[r2SCAN meta-GGA] NaN3 (space group Pa-3): percentage of the positive CTE contribution offset by negative-Grüneisen modes at 300 K (r2SCAN) = 0.00 %, tensile modulus × squared mean CLTE (300 K, r2SCAN) = 55.6 J/(m³ K²)
[r2SCAN meta-GGA] FeCo2 (space group P4/mmm): percentage of the positive CTE contribution offset by negative-Grüneisen modes at 300 K (r2SCAN) = 0.00 %, r2SCAN full-QHA average linear CTE at 300 K = 8.7 ×10⁻⁶ K⁻¹